Computed values

| Compound | Symmetry | Functional | Cell volume V [Å³] | Number of formula units Z |
|---|---|---|---|---|
| In4SbAs2P | P-42m, no. 111 | DFT-PBE | 243.5 | 1 |
| cesium sodium cobalt oxide Cs2Na3CoO4 | Ibam, no. 72 | PBE+U | 777.2 | 4 |